Compound, Space group, Case, Theory, Remark, Result
BaS3O9, "P2_1, No. 4", hole-type charge carriers, r2SCAN with spin–orbit coupling, "The holes are so heavy that they may hop rather than move in bands, which the calculation assumes", highest power factor normalised by the relaxation time at 300 K 2.2 ×10¹⁰ W/(m K² s); highest power factor normalised by the relaxation time at 600 K 1.3 ×10¹⁰ W/(m K² s); highest power factor normalised by the relaxation time at 900 K 1.0 ×10¹⁰ W/(m K² s)
Ni5O4(SO4), "R-3m, No. 166", -, r2SCAN+U, -, V/N 9.8 Å3/atom
YIrSi2, Cmcm, -, r2SCAN, -, PDOS(E_F) of yttrium 4d orbitals per eV per atom of Y 0.55; PDOS(E_F) of iridium 5d orbitals per eV per atom of Ir 0.31; PDOS(E_F) of silicon 3p orbitals per eV per atom of Si 0.25
Pt3Cu2Au, "P-3m1, No. 164", -, r2SCAN, -, imaginary part of the interband dielectric function at 0.5 eV 58; imaginary part of the interband dielectric function at 0.75 eV 49; imaginary part of the interband dielectric function at 1 eV 36; imaginary part of the interband dielectric function at 1.25 eV 26; imaginary part of the interband dielectric function at 1.5 eV 22; imaginary part of the interband dielectric function at 2 eV 17
Rb3NaTi2Cl9, "Cm, No. 8", -, r2SCAN+U+rVV10 shifted to the HSE06 gap, -, theoretical absorption onset relative to the band gap 0.03 eV; direct absorption onset at α = 10 μm⁻¹ 0.92 eV; optical absorption coefficient for vertical transitions at a wavelength of 589 nm 0.092 per μm; ideal PCE at 0.5 μm absorber thickness (direct transitions only) 14.3 %
CoIn2Te4, Cm, -, r2SCAN, -, crystallographic density D_x 5.63 g/cm³; signed distance to the hull of all other phases (positive above) 56 meV/atom; cohesive energy of the solid 2.96 eV atom⁻¹
melt-quenched amorphous Al20La20O60, -, Fe_Al defect, HSE06, this method missed its lab check; a learned potential made the glass, "standard deviation of the vertical +1 → 0 trap level above the valence band edge, taken over sites 0.33 eV; standard deviation of the vertical 0 → -1 trap level above the valence band edge, taken over sites 0.35 eV; standard deviation of the vertical -1 → 0 trap level above the valence band edge, taken over sites 0.19 eV; standard deviation of the vertical -2 → -1 trap level above the valence band edge, taken over sites 0.21 eV"
bilayer YTe2Se, -, -, r2SCAN+rVV10, this method failed a lab check: work of separation, work of separation 0.39 J/m2
SrLa2Se4, "Fd-3m, No. 227", -, r2SCAN+rVV10, -, bulk/shear modulus ratio 5.84; longitudinal acoustic velocity 3.49 km s⁻¹; transverse speed of sound 1.30 km s⁻¹; average sound velocity 1.48 km s⁻¹; characteristic Debye temperature Θ 134 K; minimum lattice contribution to the thermal conductivity 0.31 W m-1 K-1
RbK4CuO2Se, "P4/mmm, No. 123", -, MACE-MPA-0 (machine-learned potential), -, lowest zone-center optical phonon frequency (negative if imaginary) 48.38 1/cm
Ca2NiGa3, P63/mmc, -, r2SCAN, -, G 45.8 GPa; elastic modulus (E) 112 GPa; Poisson's coefficient ν 0.22; crystallographic density D_x 5.17 g/cm³; hydrostatic bulk modulus 66.7 GPa; universal anisotropy factor A_U 0.08
Fe2Rh4Pt3, "P-1, No. 2", -, r2SCAN, -, DOS(E_F) 1.11 per eV per atom